Computed values

[HSE06 hybrid DFT] N₄OSc₆ (C2/m): volume of the conventional unit cell (Z = 2) = 271.8 Å³